Simulation summary

[r2SCAN+rVV10] Ba₆Si₂I₃Cl (C2/m): density of states at the Fermi level with spin-orbit coupling = 0.12 per eV per atom
[r2SCAN] CrRh₄Pt₄ (I4/mmm): mean imaginary part of the interband dielectric function from 800 to 2500 nm = 74
[r2SCAN] Y2PtZn (Amm2): ⟨V_Bader⟩(Y) = 16.8 Å³, ⟨V_Bader⟩(Pt) = 32.3 Å³, ⟨V_Bader⟩(Zn) = 24.7 Å³
[GAM] Ba₂AuAs (Fm3̄m) (remark: without LO-TO splitting): ω_max(Γ) = 89 cm-1
[r2SCAN+rVV10] Ag₃Bi₈S₁₃ (C2/m): mean atomic volume = 24.0 Å^3/atom
[r2SCAN+rVV10] a-TiPbNbOx (Ti:Pb:Nb = 65:19:16) (remark: a learned potential made the glass): ⟨Z*⟩ of Nb = 6.04 e, ⟨Z*⟩ of O = -2.66 e, ⟨Z*⟩ of Pb = 3.46 e, ⟨Z*⟩ of Ti = 5.22 e
[r2SCAN+rVV10] K₂BiScTe₄ (P2/m), T/K = 300: phonon frequency below which 50% of the heat is carried for a grain size of 100 nm = 46 cm-1, phonon frequency below which 90% of the heat is carried for a grain size of 100 nm = 105 cm-1
[r2SCAN+U] LaPuO5 (C2/c): average net Bader charge per La atom = 2.26 e, average net Bader charge per Pu atom = 2.81 e, average net Bader charge per O atom = -1.01 e